Calculations on the Mo-Ag compound Mo₃Ag in Pm3̄m with PBE yield a unit cell volume (Z = 1) of 64.41 Å³.